Within r2SCAN meta-GGA, intermetallic Y$_{2}$RhAuAl$_{4}$ (space group Amm2) is found to have a ħω_p (intraband, unscreened) of 3.71 eV, a minimum unscreened ħω_p over polarizations of 2.59 eV, a lowest plasmon energy of 14.97 eV, a LSPR quality factor −ε′/ε″ (λ = 633 nm) of 0.10, a fraction of incident sunlight absorbed by an opaque specimen of 45 % and a T$_{lum}$ (film thickness 10 nm) of 24 %.
Within vdW-DF-cx, the point defect $\mathrm{Sb_{Se}}$ (site 1 of 3) in Ag$_{3}$PSe$_{4}$ (space group Pmn2$_{1}$) (site fraction 1/16) is found to have a M$_{tot}$ per cell of 0.997 μB and a largest atomic spin magnetic moment of 0.446 μB.
Within r2SCAN+U+rVV10, the potassium vanadium chloride KVCl$_{3}$ (space group P6$_{3}$/mmc) is found to have a mean V spin magnetic moment including the spin polarization it induces of 3 μB.
Within r2SCAN meta-GGA, Ti$_{4}$CP$_{2}$N (space group P-3m1) is found to have an absorption cross section per unit volume of a small sphere in water from 400 to 700 nm of 13 μm²/μm³ and an absorption cross section per unit volume of a small sphere in water from 700 to 1350 nm of 5.5 μm²/μm³.
the thallium bismuth iron oxide TlBi$_{2}$FeO$_{6}$ (space group P2$_{1}$/c) was studied in r2SCAN+U, where its energy above the convex hull equals 58 meV per atom, its D$_{calc}$ equals 9.58 g/cm³ and its heat of formation with spin-orbit effects included equals -1.169 eV per atom.
diplatinum silicide (100)/cadmium tin arsenide (100) was studied in r2SCAN+rVV10 with HSE06 band edges (remark: this method failed a lab check: a barrier's change between two metals on one substrate), where its E$_{c}$ − E$_{F}$ at the interface equals -0.16 eV and its E$_{F}$ − E$_{v}$ at the interface equals 0.35 eV.
Within r2SCAN+rVV10, Fm-3m TbTe(100) on P4/mbm Nb3Si2(100) is found to have a work per unit area to separate the interface into two free surfaces of 1.80 J/m2, a shortest distance across the interface of 2.80 Å and a Φ(TbTe) − Φ(Nb$_{3}$Si$_{2}$) of -0.0828 eV.
Ge(PO$_{4}$)F (space group Pnma) (evaluated at temperature T = 600 K) was studied in r2SCAN meta-GGA, where its phonon frequency below which 50% of the heat is carried for a grain size of 100 nm equals 99 cm-1 and its phonon frequency below which 90% of the heat is carried for a grain size of 100 nm equals 368 cm-1.
Within r2SCAN meta-GGA, Ca$_{2}$Si$_{5}$N$_{8}$ (space group Cc) (evaluated at temperature T = 300 K) is found to have a phonon thermal conductivity of 6.2 W m-1 K-1, an isotope-pure lattice thermal conductivity (LTC) of 6.3 W m-1 K-1, a κ$_{lat}$ (grain size 100 nm) of 3.9 W m-1 K-1, a lattice thermal diffusivity (D$_{lat}$) of 3.0 mm²/s, an isochoric volumetric heat capacity of 2.07 MJ/(m³ K) and a C$_{v}$-weighted anharmonic phonon linewidth as % of frequency of 1.3.
Within HSE06 hybrid DFT, the neutral point defect $\mathrm{V_{Te}}$ in Mg$_{2}$Cd$_{2}$S$_{3}$Te (space group Cmmm) (pure-element reservoirs, 32-atom supercell) (remark: doubtful: it includes the strain energy of another functional's geometry) is found to have a formation energy of 1.39 eV.
Ti2RuNiBi2 (space group I-42d) was studied in HSE06 hybrid DFT, where its D$_{calc}$ equals 9.806 g/cm³, its average nearest-neighbor distance equals 2.593 Å, its a-axis length equals 6.117 Å, its c-axis length equals 12.19 Å and its mean distance d$_{avg}$ of the 10 nearest atoms from the Bi site equals 2.893 Å.
Within r2SCAN meta-GGA, HfFe4Al8 (space group I4/mmm) is found to have a phonon free energy F$_{ph}$(50 K) of 48 meV per atom, a phonon free energy F$_{ph}$(100 K) of 46 meV per atom, a phonon free energy F$_{ph}$(200 K) of 36 meV per atom, a phonon free energy F$_{ph}$(298 K) of 16 meV per atom, a phonon free energy F$_{ph}$(600 K) of -84 meV per atom and a phonon free energy F$_{ph}$(1000 K) of -275 meV per atom.